DFT results

r2SCAN+rVV10 gives Cmce Ta$_3$I$_7$(001) covered by Fm$\bar{3}$m Cu(110) a shortest nearest-neighbor distance across the interface of 2.52 Å and an interfacial dipole energy of -0.315 eV.

r2SCAN predicts that Ba$_2$PdInO$_6$ in Fm$\bar{3}$m, No. 225 has a shear modulus of 77.2 GPa, a modulus of elasticity of 197 GPa, a Poisson's ratio of 0.27, a mass density of 7.06 g/cc, a bulk modulus −V(∂P/∂V) of 144 GPa and a universal elastic anisotropy index of 0.06.

r2SCAN with HSE06 band edges predicts that a S$_{\mathrm{Ge}}$ center in TlAlGeS$_3$ in P2$_1$/m, No. 11 (in the growth environment that most promotes this defect) has a formation energy with the Fermi level at midgap of 0.82 eV.

r2SCAN gives W$_5$Mn in Cmmm, No. 65 a 5d-projected local density of states at the Fermi level per eV per tungsten atom of 0.42 and a 3d-projected local density of states at the Fermi level per eV per manganese atom of 0.62.

r2SCAN with HSE06 band edges predicts that a Ta$_{\mathrm{i}}$ center in weberite-type Y$_3$TaO$_7$ in C222$_1$, No. 20 has a (+5/+4) defect level above the top of the valence band of 3.45 eV, a (+5/+4) defect level below the bottom of the conduction band of 1.70 eV, a (+1/0) defect level above the top of the valence band of 3.91 eV, a (+1/0) defect level below the bottom of the conduction band of 1.24 eV, a (0/-1) defect level above the top of the valence band of 3.95 eV and a (0/-1) defect level below the bottom of the conduction band of 1.20 eV.

HSE06 + SOC gives Ga$_3$AsTeSe$_2$ in Cm, No. 8 an intrinsic S at T = 600 K (DOS scattering model) of -714 μV/K and an intrinsic S at T = 900 K (DOS scattering model) of -480 μV/K.

r2SCAN predicts that Mn$_2$CoRh$_9$ in P4/mmm, No. 123 has an ω$_p$ of 4.10 eV, an rms electron group velocity at E$_F$ of 2.98 ×10⁵ m/s, an interconnect figure of merit ρλ of 9.68 ×10⁻¹⁶ Ω m², a minimum unscreened plasma frequency of 2.91 eV, a largest principal plasma frequency of 4.58 eV and a product of bulk resistivity and mean free path (ρ$_{0λ}$) along the optimal axis of 7.90 ×10⁻¹⁶ Ω m².

r2SCAN with HSE06 band edges gives a Ni$_{\mathrm{Hf}}$ center in HfO$_2$ in P4$_2$/nmc, No. 137 (remark: further charges may be stable) an unpaired-spin count for q = +3 of 1, an unpaired-spin count for q = +2 of 0.00, an unpaired-spin count for q = -1 of 3, an unpaired-spin count for q = -2 of 2 and an unpaired-spin count for q = -3 of 1.

r2SCAN + SOC gives holes in alpha-SnS in Pnma (remark: The undoped crystal's own electrons and holes change the coefficient by 10 μV/K or more up to 10¹⁸ per cm³ at 900 K, and the second set's often at heavier doping and lower temperature too. Those values hang on the gap, and on giving electrons and holes the same relaxation time. r2SCAN usually makes a gap too narrow. HSE06 gives these bands a gap of 1.17 eV) a (PF/τ)_max (300 K) of 9.1 ×10¹⁰ W/(m K² s), a (PF/τ)_max (600 K) of 23 ×10¹⁰ W/(m K² s) and a (PF/τ)_max (900 K) of 39 ×10¹⁰ W/(m K² s).

r2SCAN gives the MgZn–HfO$_2$ interface (remark: a learned potential made the glass) a work function of the separated electrode of 3.498 eV and an unrelaxed W$_{sep}$ of 1.852 J m-2.

r2SCAN predicts that Ti$_3$V$_3$Ir$_2$ in Pmm2, No. 25 has a bulk modulus of 208 GPa.

HSE06 + SOC predicts that the Mg$_{0.25}$Zn$_{0.75}$Se–AlSb$_{0.125}$P$_{0.875}$ heterointerface, (110) orientation, at the in-plane lattice constant of AlAs$_{0.5625}$P$_{0.4375}$ has a VBO (Mg0.25Zn0.75Se − AlSb0.125P0.875) of -0.621 eV, a calculated band gap E$_g$ of Mg0.25Zn0.75Se of 2.54 eV and a calculated band gap E$_g$ of AlSb0.125P0.875 of 1.74 eV.

r2SCAN predicts that YScCSe in P$\bar{6}$m2, No. 187 has a spectral reflectance R(λ) at 450 nm of 33 %, a spectral reflectance R(λ) at 550 nm of 39 %, a spectral reflectance R(λ) at 633 nm of 38 % and a spectral reflectance R(λ) at 650 nm of 38 %.

r2SCAN predicts that CdHgSSe in Ima2, No. 46 (+2% (001) biaxial strain) has a d$_{max}$ from Hg to its first coordination shell of 2.674 Å and an out-of-plane strain ε$_⊥$ for the (001) orientation of -3.072 %.

r2SCAN predicts that Sb$_2$O$_5$ in C2/c, No. 15 (at 300 kelvin) has a phonon thermal conductivity of 17 W/(m K), an isotopically pure lattice thermal conductivity of 17 W/(m K), a lattice thermal conductivity including grain-boundary scattering (100 nm grains) of 9.4 W/(m K), a lattice contribution to the thermal diffusivity of 6.5 mm²/s, an isochoric heat capacity per unit volume of 2.60 MJ/(m³ K) and a heat-capacity-weighted anharmonic linewidth-to-frequency ratio in percent of 1.1.

r2SCAN gives Mn$_4$Zn$_5$ in I4/mmm, No. 139 a heat of formation of -0.1 eV atom⁻¹.

r2SCAN predicts that Sr$_3$Rh$_2$Ga$_4$ in C2/m, No. 12 has an imaginary part of the interband dielectric function at 3 eV of 8.0 and an imaginary part of the interband dielectric function at 5 eV of 4.4.

HSEsol+SOC predicts that the (11$\bar{2}$0) surface of SrPtO$_3$ in R$\bar{3}$, No. 148 (8.3 Å thick film) has a surface ionization potential (IP) of 5.6 eV.

HSE06 predicts that a Mg$_{\mathrm{Cu}}$ center in YCuTe$_2$ in P3m1, No. 156 has a (+1/0) defect level above the top of the valence band of 1.10 eV and a (+1/0) defect level below the bottom of the conduction band of 0.03 eV.

r2SCAN predicts that HfS in P4/nmm has a mass density of 9.97 g/cc, a ΔE vs. competing phases of 236 meV/atom, a crystal binding energy relative to isolated atoms of 6.11 eV atom⁻¹ and a density of states at the Fermi energy of 0.30 per eV per atom.

PBEsol predicts that Mg$_2$ZnO$_3$ in P$\bar{3}$m1, No. 164 has a c$_{33}$ of 330.9 GPa, a c$_{44}$ of 81.56 GPa, an isotropic Poisson ratio (VRH) of 0.259, a speed of sound (longitudinal, polycrystalline) of 7.947 km/s, a polycrystalline transverse sound velocity of 4.534 km/s and a Debye temperature from elastic constants of 709.0 K.

r2SCAN + SOC gives Mg$_3$HgO$_4$ in Cmmm, No. 65 (remark: The undoped crystal's own electrons and holes change the coefficient by 10 μV/K or more up to 10¹⁸ per cm³ at 900 K, and the second set's often at heavier doping and lower temperature too. Those values hang on the gap, and on giving electrons and holes the same relaxation time. r2SCAN usually makes a gap too narrow. HSE06 gives these bands a gap of 2.09 eV) an intrinsic S at 900 K of -403 μV/K.

HSE06+D3 predicts that C2H6Cd in P21/c has a calculated direct gap E$_g$,dir of 4.984 eV.

HSE06 predicts that Ba$_2$RuIr$_3$O$_{12}$ in Cm, No. 8 has a calculated band gap of 0.0 eV.